Calculated properties

crystal, symmetry, method, result
ordered TaRhGa0.5Al0.5, #187, HSE06, volume of the unit cell (6 atoms) 90.19 Å³
scandium silver silicide (ScAg2Si2), #139, r²SCAN, conventional cell volume 174.1 Å³; number of atoms in the cell 10; volume per atom 17.41 Å³
TiVCr2C2, P4mm, GGA-PBEsol, cell volume (6 atoms) 61.12 Å³; volume per atom 10.19 Å³
ZrCu2TeI4, #79, GGA-PBEsol, cell volume V (16 atoms) 479.4 Å³; volume per atom 29.96 Å³